Simulation summary

monoclinic PdTiSe2 [P21/c] by r²SCAN+rVV10 => energy above the convex hull 128 meV per atom, cohesion energy 4.56 eV atom⁻¹, electronic DOS g(EF) 0.04 per eV per atom, γ_bare 0.40 mJ/(mol K²), mass per unit volume 6.00 g cm⁻³
rhombohedral Ir3S8 [R-3] by r²SCAN => energy above the convex hull 0.0 meV per atom, cohesion energy 4.53 eV atom⁻¹, electronic DOS g(EF) 0.05 per eV per atom, γ_bare 1.3 mJ/(mol K²), mass per unit volume 7.53 g cm⁻³, formation energy with SOC -0.434 eV atom⁻¹
tetragonal SrRhPdSn2 [P4/nmm] by r²SCAN => energy above the convex hull 0.0 meV per atom, cohesion energy 4.30 eV atom⁻¹, electronic DOS g(EF) 0.39 per eV per atom, γ_bare 4.60 mJ/(mol K²), mass per unit volume 7.84 g cm⁻³, formation energy with SOC -0.721 eV atom⁻¹
tetragonal Y2MgPt2 [P4/mbm] by r²SCAN => energy above the convex hull 42 meV per atom, cohesion energy 5.37 eV atom⁻¹, electronic DOS g(EF) 0.63 per eV per atom, γ_bare 7.45 mJ/(mol K²), mass per unit volume 8.92 g cm⁻³, formation energy with SOC -1.081 eV atom⁻¹
PtZn5 [P-62m] by r²SCAN => energy above the convex hull 31 meV per atom, cohesion energy 2.47 eV atom⁻¹, electronic DOS g(EF) 0.24 per eV per atom, γ_bare 3.42 mJ/(mol K²), mass per unit volume 10.34 g cm⁻³, formation energy with SOC -0.282 eV atom⁻¹
BaCoGa3 [Pm-3m] by r²SCAN => energy above the convex hull 96 meV per atom, cohesion energy 3.39 eV atom⁻¹, electronic DOS g(EF) 0.22 per eV per atom, γ_bare 2.55 mJ/(mol K²), mass per unit volume 6.56 g cm⁻³
monoclinic Tl3RhPa2Se6 [C2/m] by r²SCAN+rVV10 => energy above the convex hull 24 meV per atom, cohesion energy 4.61 eV atom⁻¹, electronic DOS g(EF) 0.38 per eV per atom, γ_bare 10.6 mJ/(mol K²), mass per unit volume 9.02 g cm⁻³, formation energy with SOC -1.022 eV atom⁻¹
orthorhombic Ca2Pt9Al16 [Immm] by r²SCAN => energy above the convex hull 6 meV per atom, cohesion energy 5.19 eV atom⁻¹, electronic DOS g(EF) 0.31 per eV per atom, γ_bare 20.0 mJ/(mol K²), mass per unit volume 8.35 g cm⁻³, formation energy with SOC -1.001 eV atom⁻¹
tetragonal Ba2AuBi5 [I4mm] by r²SCAN+rVV10 => energy above the convex hull 122 meV per atom, cohesion energy 3.15 eV atom⁻¹, electronic DOS g(EF) 0.54 per eV per atom, γ_bare 10.08 mJ/(mol K²), mass per unit volume 9.27 g cm⁻³, formation energy with SOC -0.546 eV atom⁻¹
Ta4Nb2Si3C3 [C2/c] by r²SCAN => energy above the convex hull 83 meV per atom, cohesion energy 7.38 eV atom⁻¹, electronic DOS g(EF) 0.31 per eV per atom, γ_bare 8.6 mJ/(mol K²), mass per unit volume 10.34 g cm⁻³, formation energy with SOC -0.585 eV atom⁻¹
monoclinic PdGeAs4 [P21/c] by r²SCAN => energy above the convex hull 81 meV per atom, cohesion energy 3.37 eV atom⁻¹, electronic DOS g(EF) 0.19 per eV per atom, γ_bare 2.70 mJ/(mol K²), mass per unit volume 6.84 g cm⁻³
cubic CuTi2Se4 [Fd-3m] by r²SCAN => energy above the convex hull 4 meV per atom, cohesion energy 4.45 eV atom⁻¹, electronic DOS g(EF) 0.47 per eV per atom, γ_bare 7.70 mJ/(mol K²), mass per unit volume 5.42 g cm⁻³